DFT results

UOs2 in P63/mmc; r2SCAN; elastic constant (C11) 307 GPa; elastic constant (C12) 214 GPa; elastic constant (C13) 210 GPa; elastic constant (C33) 229 GPa; elastic constant (C44) 19.7 GPa
KNaTlPO4 in I-4; HSE06; energy of formation -2.03 eV/atom
BaPd2Zn2 in I4/mmm; r2SCAN; unscreened plasma energy of free electrons 4.10 eV; least unscreened plasma energy over polarisations 3.12 eV; lowest plasmon 20.63 eV; plasmonic quality −ε1/ε2 at 633 nm 0.37; sunlight absorbed by an opaque piece 36 %; daylight through a 10 nm film 35 %
Y3O in P6322; r2SCAN; largest spin moment within a sphere 0.14 μB
AgBiS2 in I41/amd; r2SCAN; distance to the next valence band 0.00 eV
MnAlF5 in C2/c, evaluated at temperature T = 300 K; r²SCAN+U; frequency below which heat is carried in 100 nm grains (50%) 125 cm-1; frequency below which heat is carried in 100 nm grains (90%) 470 cm-1
CaAl2Sn2 in P-3m1; r2SCAN; plasma frequency 2.00 eV; rms Fermi velocity 5.26 ×10⁵ m/s; resistivity times mean free path 67.5 ×10⁻¹⁶ Ω m²; lowest plasma frequency 1.49 eV; highest plasma frequency 2.22 eV; resistivity times mean free path along best axis 57.3 ×10⁻¹⁶ Ω m²
FePd3Ga4 in R3; r2SCAN (remark: the magnetic order is undecided); largest atomic moment 2.44 μB; magnetisation 0.00 T; size of the spin polarisation at Fermi level 0.00 %; lead of parallel spins over the best other order -2 meV per magnetic atom
NbGe6 in Cmcm; r2SCAN; density 6.27 g/cm³; energy above competing phases 122 meV/atom; cohesive energy 4.26 eV/atom; states at Fermi level 0.24 per eV per atom
YPt2ZnGa2 in P-3m1; r2SCAN; field gradient Vzz (Y) -2.45 ×10²¹ V/m²; field gradient's asymmetry (Y) 0.00; field gradient Vzz (Zn) 0.71 ×10²¹ V/m²; field gradient's asymmetry (Zn) 0.00; quadrupole coupling size (Zn) 2.09 MHz; highest NQR line (Zn) 0.627 MHz
ZrPt2Zn3 in P6/mmm; r2SCAN; colour CIELAB (L*) 76; colour CIELAB (a*) 2; colour CIELAB (b*) 0.00; colour CIELAB (C*) 2
Sc4Pt2Ga in R-3m; r2SCAN; field gradient Vzz (Ga) -0.62 ×10²¹ V/m²; field gradient's asymmetry (Ga) 0.00; quadrupole coupling size (Ga) 2.57 MHz; highest NQR line (Ga) 1.29 MHz
MgZrRh in Pnma; r2SCAN; shear modulus 41.8 GPa; Young's modulus 112 GPa; Poisson ratio 0.33; density 6.66 g/cm³; hydrostatic bulk modulus 112 GPa; universal anisotropy index 0.17
Mg2CoH4 in Cmcm; r2SCAN; mean electron mass 0.81 m_e
Mn2Pt9In in P4/mmm; r2SCAN; states at the Fermi level 0.78 per eV per atom
Li3YU2Te6 in C2/m; r²SCAN+rVV10; mean electron mass 0.38 m_e